First-principles data

orthorhombic lanthanum metaphosphate (space group No. 20) / HSE / complexity factor of the electrons in HSE06: 1 / electron mass in HSE06, in the lightest direction: 0.54 mₑ / electron mass in HSE06, in the heaviest direction: 0.63 mₑ / least vertical distance from the electrons' band to the next, near its edge, in HSE06: 0.33 eV / assured complexity factor of the electrons in HSE06: 1 / assured density-of-states mass of the electrons in HSE06: 0.57 mₑ